r2SCAN+U gives Tutton's salt Rb2Cr(SO4)2·6H2O a magnitude of the Cr quadrupole coupling constant of 19.7 MHz, a highest NQR transition frequency for Cr of 9.90 MHz, a Vzz at the S nucleus of -0.91 ×10²¹ V/m², a ηQ(S) of 0.58, a magnitude of the S quadrupole coupling constant of 1.52 MHz and a highest NQR transition frequency for S of 0.803 MHz.

r2SCAN+rVV10 gives BaCuTaSe4 [P21/m] a magnitude of the Cu quadrupole coupling constant of 11.6 MHz, a highest NQR transition frequency for Cu of 5.81 MHz, a Vzz at the Ta nucleus of -11.0 ×10²¹ V/m², a ηQ(Ta) of 0.37, a magnitude of the Ta quadrupole coupling constant of 844 MHz and a highest NQR transition frequency for Ta of 178 MHz.